| Formula | Space group | Case | Theory | Result |
|---|---|---|---|---|
| PtTe | R-3m | Pt 4f7/2 core level | hybrid DFT (HSE06) | Fermi-level-referenced binding energy (BE) 70.54 eV |
| epsilon-Au3In | - | Au 4f core level, reference: gold, in space group 225 | DFT (r2SCAN) | Fermi-level-referenced binding energy (BE) 84.31 eV; core-level ΔEb 0.31 eV; initial-state core-level shift 0.23 eV; final-state contribution to the core-level shift 0.08 eV |